DFT results

Task: estimate the DFT-r2SCAN result for Ta2Mn3Fe in P6_3/mmc.
Answer: K0 167 GPa

Task: estimate the DFT-r2SCAN result for the 151Eu Mössbauer spectrum of Eu2Si5N8 in Pmn21.
Answer: average isomer shift relative to EuF3 -12.1 mm/s

Task: estimate the DFT-r2SCAN result for BaSr2AlO4F in I4/mcm.
Answer: elastic constant C11 166 GPa, elastic constant C12 59.0 GPa, elastic constant C13 61.1 GPa, elastic constant C33 206 GPa, elastic constant C44 66.7 GPa and elastic constant C66 55.8 GPa

Task: estimate the DFT-r2SCAN result for Ta5Si in Cmmm.
Answer: Im ε_inter at ħω = 3 eV 15 and Im ε_inter at ħω = 5 eV 16

Task: estimate the DFT-r2SCAN result for PtIn2 in Fm-3m (at 300 K).
Answer: third-order anharmonic force in classically sampled thermal configurations as a percent of the harmonic force 24, percentage of the inverse lifetime of heat-carrying phonons due to four-phonon collisions 10 and percentage contribution of tunneling to thermal conductivity 1

Q: What does DFT-HSE06 give for CsRbK2I4 in P2/m?
A: The lowest zone-center optical phonon frequency (negative if imaginary) is 26.12 1/cm.

Task: estimate the r2SCAN+U result for Li4MnNbW2O12 in P1.
Answer: energy above the ground-state hull 35 meV/atom and density 5.98 g/cc

Q: What does r2SCAN+rVV10 give for amorphous C55B25N15Si5 at 3.049 g/cm³ (remark: a learned potential made the glass)?
A: The Young's modulus E is 491 GPa, the average CN is 3.71, the bond length averaged over all bonds is 1.575 Å, the formation energy E_f is 0.158 eV/atom and the pressure (−Tr(σ)/3) is 13 GPa.